DFT results

r2SCAN predicts that intermetallic Fe2TaAl (space group Cm, monoclinic) has a density ρ of 9.71 g/cm3, a formation energy with respect to competing phases of 86 meV/atom, an E_coh of 5.42 eV per atom and an electronic density of states at the Fermi level N(EF) of 0.64 per eV per atom.

r2SCAN predicts that vanadium tungsten chromium nitride (V4WCr3N4) (space group Amm2, orthorhombic) has a density ρ of 8.331 g/cm3, an average distance from each atom to its closest neighbor of 1.990 Å, a unit-cell edge length a of 2.873 Å, a unit-cell edge length b of 5.743 Å, a c-axis lattice parameter of 14.49 Å and a ⟨d⟩ from the V site to its 5 NNs of 2.065 Å.

r2SCAN+rVV10 predicts that cesium hafnium oxide (Cs2HfO3) (space group Cmcm, orthorhombic) has a density ρ of 5.44 g/cm3, a formation energy with respect to competing phases of 109 meV/atom and an E_coh of 5.45 eV per atom.

r2SCAN predicts that V6WCr2 (space group P-1) has a density ρ of 8.21 g/cm3.

r2SCAN+rVV10 gives amorphous Hf37Al33La30 oxide (remark: a learned potential made the glass) a density ρ of 6.61 g/cm3.

r2SCAN+rVV10 predicts that amorphous 46In2O3–54SnO2 (mol%) (remark: a learned potential made the glass) has a density ρ of 6.77 g/cm3.

r2SCAN predicts that CsPd2Te3 (space group P-3m1) has a density ρ of 5.85 g/cm3, a formation energy with respect to competing phases of 7 meV/atom and an E_coh of 3.27 eV per atom.

r2SCAN gives SrSiO3 (space group P-1) a density ρ of 3.66 g/cm3, a formation energy with respect to competing phases of 38 meV/atom and an E_coh of 6.23 eV per atom. Experiment gives SrSiO3 (monoclinic, C2/c) a density of 3.65 g/cm³.

r2SCAN predicts that Mo2C (space group Pbcn) has a density ρ of 9.09 g/cm3, a formation energy with respect to competing phases of -27 meV/atom, an E_coh of 6.42 eV per atom and an electronic density of states at the Fermi level N(EF) of 0.52 per eV per atom. In the lab, it shows a density of 9.18 g/cm³ (orthorhombic, 298 K). In the lab, Mo2C (β, hexagonal, P63/mmc) shows a cohesive energy of 7.18 eV per atom (atomization energy from thermochemical data at 298 K).

r2SCAN+U predicts that bismuth copper iron oxide (Bi2CuFeO6) (space group P2_1/c, monoclinic) has a density ρ of 8.97 g/cm3 and a formation energy with respect to competing phases of 51 meV/atom.

r2SCAN+rVV10 gives a-SiO0.781N0.813 (remark: a learned potential made the glass) a density ρ of 2.74 g/cm3.

r2SCAN predicts that gallium molybdenum oxide (GaMo3O6) (space group C2/m, monoclinic) has a density ρ of 5.41 g/cm3, a formation energy with respect to competing phases of 92 meV/atom, an E_coh of 5.54 eV per atom and an electronic density of states at the Fermi level N(EF) of 0.20 per eV per atom.

PBEsol gives iron ruthenium boride (FeRu5B12) (space group P-62m, hexagonal) a density ρ of 7.45 g/cm3, a formation energy with respect to competing phases of 20 meV/atom and an electronic density of states at the Fermi level N(EF) of 0.32 per eV per atom.

r2SCAN predicts that intermetallic NaNiGa2Al4 (space group P4/mmm, tetragonal) has a density ρ of 3.88 g/cm3, a formation energy with respect to competing phases of 27 meV/atom, an E_coh of 3.51 eV per atom and an electronic density of states at the Fermi level N(EF) of 0.29 per eV per atom.

a learned potential predicts that a-Si0.52Al0.48O1.369N0.261 has a density ρ of 2.643 g/cm3, a number density of atoms of 78.820 atoms/nm³ and an average cation coordination number of 4.134.

a learned potential predicts that a-Si0.35Mg0.34Al0.25Ti0.06O0.767N0.512 has a density ρ of 2.901 g/cm3, a number density of atoms of 84.42 atoms/nm³ and an average cation coordination number of 4.347.

r2SCAN predicts that Co3InSn2 (space group P6/mmm) has a density ρ of 8.53 g/cm3, a formation energy with respect to competing phases of 34 meV/atom, an E_coh of 3.82 eV per atom and an electronic density of states at the Fermi level N(EF) of 0.31 per eV per atom.

r2SCAN+rVV10 gives CdMg2Se2Te (space group P6_3mc, hexagonal) a density ρ of 4.28 g/cm3, a formation energy with respect to competing phases of 61 meV/atom and an E_coh of 3.24 eV per atom.

r2SCAN+rVV10 gives amorphous 56.8ZnO–23.5In2O3–19.8HfO2 (mol%) (remark: a learned potential made the glass) a density ρ of 6.960 g/cm3, a Young's modulus (Y) of 112.206 GPa, an average cation coordination number of 5.085, a mean bond length ⟨d⟩ of 2.080 Å and a formation energy of -2.085 eV per atom.

PBEsol gives Mn2RuGa (space group P4/mmm) (remark: not the ground state) a density ρ of 9.284 g/cm3, an average distance from each atom to its closest neighbor of 2.561 Å, a unit-cell edge length a of 3.622 Å, a c-axis lattice parameter of 3.826 Å and a ⟨d⟩ from the Ru site to its 12 NNs of 2.610 Å.

r2SCAN gives amorphous Fe76B18Nb6 (remark: a learned potential made the glass) a density ρ of 7.482 g/cm3, an average number of nearest neighbors per atom of 12.25, a mean bond length ⟨d⟩ of 2.510 Å and a formation energy of 0.043 eV per atom.

r2SCAN predicts that intermetallic Fe13Pb3 (space group Pm-3m, cubic) has a density ρ of 9.96 g/cm3, a formation energy with respect to competing phases of 277 meV/atom, an E_coh of 4.04 eV per atom and an electronic density of states at the Fermi level N(EF) of 0.55 per eV per atom.

r2SCAN predicts that Ga2AlO4 (space group R3m) has a density ρ of 4.88 g/cm3, a formation energy with respect to competing phases of 59 meV/atom and an E_coh of 5.32 eV per atom.

r2SCAN+rVV10 gives a-Si44Se56 (remark: a learned potential made the glass) a density ρ of 3.19 g/cm3.

r2SCAN predicts that intermetallic Rb5Au2Bi (space group I4/mcm, tetragonal) has a density ρ of 4.92 g/cm3, a formation energy with respect to competing phases of -21 meV/atom and an E_coh of 2.03 eV per atom.

r2SCAN+rVV10 predicts that cesium magnesium indium arsenide (CsMgInAs2) (space group C2/m, monoclinic) (remark: elastically unstable) has a density ρ of 4.39 g/cm3.

r2SCAN+rVV10 predicts that O8PbS2 (space group C2/m, monoclinic) has a density ρ of 4.627 g/cm3, an average distance from each atom to its closest neighbor of 1.539 Å, a unit-cell edge length a of 9.972 Å, a c-axis lattice parameter of 4.871 Å, a lattice parameter β (conventional cell) of 104.3 degrees and a ⟨d⟩ from the Pb site to its 6 NNs of 2.212 Å.

r2SCAN gives BiGaO3 (space group Pcca) a density ρ of 7.80 g/cm3, a formation energy with respect to competing phases of 16 meV/atom and an E_coh of 4.41 eV per atom.

r2SCAN predicts that Sr2In2O5 (space group Pbcm) has a density ρ of 5.76 g/cm3, a formation energy with respect to competing phases of 102 meV/atom and an E_coh of 4.81 eV per atom.

r2SCAN predicts that intermetallic MnIn2 (space group P4/mmm, tetragonal) has a density ρ of 6.926 g/cm3, an average distance from each atom to its closest neighbor of 2.816 Å, a unit-cell edge length a of 4.761 Å, a c-axis lattice parameter of 3.011 Å and a ⟨d⟩ from the In site to its 6 NNs of 2.881 Å.

HSE06 gives intermetallic Nb2Co2GaBi (space group I-42d, tetragonal) a density ρ of 9.689 g/cm3, an average distance from each atom to its closest neighbor of 2.463 Å, a unit-cell edge length a of 5.851 Å, a c-axis lattice parameter of 11.66 Å and a mean bond length at the Bi site for 4-fold coordination of 2.570 Å.

r2SCAN+rVV10 gives amorphous Si61Ti30Nb9 oxide (remark: a learned potential made the glass) a density ρ of 2.72 g/cm3.